{"formula": "La2Ag2SbP", "sg": "No. 187", "xc": "HISS", "calculated energy gap [eV]": 0.00}
{"formula": "La2InSb", "sg": "No. 63", "xc": "r2SCAN+rVV10", "⟨q_Bader⟩(La) [e]": 1.48, "⟨q_Bader⟩(In) [e]": -1.28, "⟨q_Bader⟩(Sb) [e]": -1.68}
{"formula": "Y2HfZrAs4", "sg": "No. 10", "xc": "r²SCAN", "single-crystal elastic constant C11 [GPa]": 186, "single-crystal elastic constant C12 [GPa]": 52.0, "single-crystal elastic constant C13 [GPa]": 73.5, "single-crystal elastic constant C22 [GPa]": 187, "single-crystal elastic constant C23 [GPa]": 73.2, "single-crystal elastic constant C33 [GPa]": 168}
{"formula": "Ag4TeO5", "sg": "No. 87", "case": "electron carriers", "xc": "r2SCAN + SOC", "remark": "The undoped crystal's own electrons and holes change the coefficient by 10 μV/K or more up to 10¹⁹ per cm³ at 300 K, up to 10¹⁹ at 600 K and up to 10²⁰ at 900 K, and the second set's often at heavier doping and lower temperature too. Those values hang on the gap, and on giving electrons and holes the same relaxation time. r2SCAN usually makes a gap too narrow. HSE06 gives these bands a gap of 0.86 eV", "thermoelectric power (TEP) at 600 K with doping of 1e+18 per cubic centimetre [μV K⁻¹]": -122, "thermoelectric power (TEP) at 600 K with doping of 1e+19 per cubic centimetre [μV K⁻¹]": -128, "thermoelectric power (TEP) at 600 K with doping of 1e+20 per cubic centimetre [μV K⁻¹]": -119}
{"formula": "ScAgAl", "sg": "No. 187", "case": "Ag 3d XPS peak, reference: silver, in space group 225", "xc": "r²SCAN", "Fermi-level-referenced binding energy (BE) [eV]": 368.85, "XPS chemical shift [eV]": 0.55, "core-level shift in the initial-state approximation [eV]": 0.77, "final-state relaxation component of ΔBE [eV]": -0.23}
{"formula": "LuPtP", "sg": "No. 216", "xc": "HSE06 with spin-orbit coupling", "HSE06+SOC band gap [eV]": 0.30, "E_inv (HSE06, negative for inverted bands) [eV]": -0.94}
{"formula": "PtAu", "sg": "No. 194", "xc": "RPA@r2SCAN", "ΔE_f [eV atom⁻¹]": 0.03}
{"formula": "HfS3", "sg": "No. 63", "case": "As_S defect, site 8g at 0.2 0.91 0.25, in the growth that favours it most", "xc": "r2SCAN+rVV10 with HSE06 band edges", "defect formation energy of the +3 charge state for E_F at the valence band edge [eV]": 0.65, "defect formation energy of the +2 charge state for E_F at the valence band edge [eV]": 0.71, "defect formation energy of the +1 charge state for E_F at the valence band edge [eV]": 1.05, "defect formation energy of the 0 charge state for E_F at the valence band edge [eV]": 1.85, "defect formation energy of the -1 charge state for E_F at the valence band edge [eV]": 3.05}
{"formula": "In6AlP7", "sg": "No. 119", "xc": "GGA-PBEsol", "polycrystalline transverse sound velocity [km/s]": 2.741, "Debye temperature Θ_D from the average sound velocity [K]": 313.0}
{"formula": "Ag3SbBr2F6", "sg": "No. 12", "case": "F 1s XPS peak", "xc": "HSE", "BE relative to the VBM [eV]": 682.89}
{"formula": "La4N3F", "sg": "Cmmm", "xc": "r²SCAN", "width of the photon-energy range with hyperbolic dispersion [eV]": 0.00, "mean interband ε″ (800–2500 nm)": 8.1}
{"formula": "SrBiSe3", "sg": "No. 12", "xc": "PET-OMat-S (machine-learned potential)", "min. optical phonon freq. at Γ (imag. as negative) [cm⁻¹]": 43.16}
{"formula": "AuTaO3", "sg": "No. 12", "xc": "r²SCAN", "B_0 [GPa]": 78}
{"formula": "ZrNb2Pt", "sg": "No. 131", "xc": "GGA-PBEsol", "ΔE_f [eV atom⁻¹]": -0.48}
{"formula": "AgSbF6(110)/GaAs(110) interface", "xc": "r2SCAN+rVV10 with HSE06 band edges", "valence-band offset (AgSbF6 minus GaAs) [eV]": -2.78, "conduction-band offset (AgSbF6 minus GaAs) [eV]": -0.747}
{"formula": "Li2HgSiSe4", "sg": "No. 121", "xc": "r²SCAN", "B_0 [GPa]": 38}
{"formula": "CaP2", "sg": "P21/c", "case": "holes", "xc": "r2SCAN + SOC", "remark": "The undoped crystal's own electrons and holes change the coefficient by 10 μV/K or more up to 10¹⁸ per cm³ at 900 K, and the second set's often at heavier doping and lower temperature too. Those values hang on the gap, and on giving electrons and holes the same relaxation time. r2SCAN usually makes a gap too narrow. HSE06 gives these bands a gap of 1.52 eV", "thermoelectric power (TEP) at 900 K with doping of 1e+18 per cubic centimetre [μV K⁻¹]": 573, "thermoelectric power (TEP) at 900 K with doping of 1e+19 per cubic centimetre [μV K⁻¹]": 435, "thermoelectric power (TEP) at 900 K with doping of 1e+20 per cubic centimetre [μV K⁻¹]": 245, "thermoelectric power (TEP) at 900 K with doping of 1e+21 per cubic centimetre [μV K⁻¹]": 103}
{"formula": "LiYMg2S4", "sg": "No. 10", "xc": "r²SCAN", "hole eff. mass (8° from [101]) [m0]": 0.49, "hole eff. mass (8° from [10−1]) [m0]": 1.1, "hole effective mass along [010] [m0]": 3.3}
{"formula": "Rb2BaZn2S4", "sg": "No. 12", "xc": "r2SCAN+rVV10 shifted to the HSE06 gap", "long-wavelength index of refraction": 2.04, "optical permittivity ε_opt": 4.16, "index of refraction n for 589 nm light": 2.12, "optical anisotropy Δn in the long-wavelength limit": 0.052, "double refraction for 589 nm light": 0.057, "Abbe number (ν_d)": 17}
{"formula": "(NO2)BF4", "sg": "P21/c", "xc": "r2SCAN+rVV10", "hole effective mass along [010] [m0]": 33, "hole band mass in a direction inclined at 2° to [100] [m0]": 36}
{"formula": "CaAuZn3", "sg": "No. 63", "xc": "r²SCAN", "worst-axis ρ_0λ [×10⁻¹⁶ Ω m²]": 13.4}
{"formula": "YLuAgO2", "sg": "I4mm", "xc": "MACE-MPA-0 (machine-learned potential)", "C44 [GPa]": 19.09, "VRH Poisson's ratio": 0.285, "polycrystalline P-wave velocity [km/s]": 3.823, "polycrystalline transverse sound velocity [km/s]": 2.095, "Debye temperature Θ_D from the average sound velocity [K]": 265.1}
{"formula": "TlCu3Se2", "sg": "No. 12", "xc": "HSE06 + SOC", "intrinsic Seebeck coefficient at 300 K with DOS scattering [μV K⁻¹]": -633, "intrinsic Seebeck coefficient at 600 K with DOS scattering [μV K⁻¹]": -342, "intrinsic Seebeck coefficient at 900 K with DOS scattering [μV K⁻¹]": -240}
{"formula": "SrY2Si3O10", "sg": "No. 2", "xc": "r2SCAN + SOC", "magnitude of the valence-band spin splitting [meV]": 0.00, "coefficient α of the SOC-induced valence-band spin splitting [eV Å]": 0.00, "SOC-induced conduction-band spin splitting [meV]": 0.00, "spin-splitting coefficient α for conduction electrons [eV Å]": 0.00}
{"formula": "Mn2CrGa", "sg": "No. 123", "xc": "r²SCAN", "worst-axis ρ_0λ [×10⁻¹⁶ Ω m²]": 16.5, "spin polarisation of the current [%]": 54}
{"formula": "Xe", "sg": "No. 194", "case": "at 8 GPa", "xc": "HSE06+D3", "calculated min. direct gap [eV]": 7.975, "measured": "Xe (solid, Fm-3m) at ambient pressure: band gap 9.28 eV (exciton absorption spectrum)"}
{"formula": "RhAsS4", "sg": "No. 12", "xc": "HSE", "calculated energy gap [eV]": 1.42}
{"formula": "TbAs", "sg": "Fm-3m", "case": "holes", "xc": "r2SCAN + SOC", "remark": "The undoped crystal's own electrons and holes change the coefficient by 10 μV/K or more up to 10²⁰ per cm³ at 300 K, up to 10²¹ at 600 K and up to 10²¹ at 900 K, and the second set's often at heavier doping and lower temperature too. Those values, of which some even have their sign reversed, hang on the overlap, and on giving electrons and holes the same relaxation time. r2SCAN can close a real gap. In the DFT code and without spin-orbit coupling, HSE06 gives these bands no gap", "thermoelectric power (TEP) at 300 K with doping of 1e+18 per cubic centimetre [μV K⁻¹]": -7, "thermoelectric power (TEP) at 300 K with doping of 1e+19 per cubic centimetre [μV K⁻¹]": -7, "thermoelectric power (TEP) at 300 K with doping of 1e+20 per cubic centimetre [μV K⁻¹]": -6, "thermoelectric power (TEP) at 300 K with doping of 1e+21 per cubic centimetre [μV K⁻¹]": 11}
{"formula": "Zr4CuO2", "sg": "No. 63", "xc": "r²SCAN", "V/N [Å^3/atom]": 15.2}
{"formula": "LuOCl", "sg": "No. 166", "xc": "r2SCAN+rVV10 shifted to the HSE06 gap", "long-wavelength index of refraction": 1.89, "optical permittivity ε_opt": 3.57, "index of refraction n for 589 nm light": 1.92, "optical anisotropy Δn in the long-wavelength limit": 0.026, "double refraction for 589 nm light": 0.028, "Abbe number (ν_d)": 50}
{"formula": "SrIn2S4", "sg": "Fddd", "case": "Sr vacancy, site 8b at 0.12 0.12 0.62", "xc": "r2SCAN+rVV10 with HSE06 band edges", "remark": "further charges may be stable", "(2+/0) level relative to the valence band maximum [eV]": 0.74, "(2+/0) level's depth below the conduction band minimum [eV]": 2.48, "(0/2-) level relative to the valence band maximum [eV]": 1.16, "(0/2-) level's depth below the conduction band minimum [eV]": 2.06}
{"formula": "Li3RhH6", "sg": "No. 62", "xc": "r²SCAN", "dE_g/dP [meV/GPa]": -42.5, "calculated volumetric deformation potential of the energy gap [eV]": 1.65, "calculated hydrostatic deformation potential of the lowest direct gap (dE/d ln V) [eV]": 0.55, "bulk modulus [GPa]": 38.7}